Bi₂S₃ (No. 166) was studied in PBE+D3(BJ), where its cell volume V (hexagonal axes, Z = 3) equals 380.6 Å³.
F₃Fr₂Tl (No. 63) was studied in DFT (r2SCAN), where its cell volume V (24 atoms) equals 643.7 Å³ and its volume per atom equals 26.82 Å³.
Fe₃(SO₄)₄·2H₂O (No. 14) was studied in r²SCAN+U, where its cell volume V equals 621.8 Å³ and its number of formula units Z equals 2.
Within DFT (PBEsol), GaInO₆ScTi (No. 146) is found to have a cell volume V (hexagonal axes) of 336.8 Å³ and a number of formula units Z of 3.
Cu₂HfO₅ (No. 4) was studied in DFT (r2SCAN), where its cell volume V (Z = 2) equals 170.9 Å³ and its volume per atom equals 10.68 Å³.
ordered Sc₀.₂₅In₀.₂₅Ga₀.₅N (No. 10) was studied in DFT (r2SCAN), where its cell volume V (8 atoms) equals 85.95 Å³.
Within DFT (PBE), ordered CrHf₀.₅Zr₀.₅N₂ (No. 65) is found to have a cell volume V (16 atoms) of 172.2 Å³.
Within PET-OMAD-S (machine-learned potential), Al₂InSb₃ (No. 44) is found to have a cell volume V of 369.4 Å³, a number of formula units Z of 2 and a volume per atom of 30.78 Å³.
Bi₂Zn (No. 164) was studied in DFT (PBEsol), where its cell volume V equals 80.18 Å³ and its number of atoms in the cell equals 3.
K3Ac2PuS6 (C2/m) was studied in r²SCAN+rVV10, where its cell volume V (Z = 2) equals 705.8 Å³ and its volume per atom equals 29.41 Å³.
TeZn (No. 166) was studied in DFT-LDA, where its cell volume V (hexagonal axes, 12 atoms) equals 309.3 Å³.
Within DFT (r2SCAN), Al₄Co₂Mn (No. 166) is found to have a cell volume V (hexagonal axes, 21 atoms) of 277.2 Å³.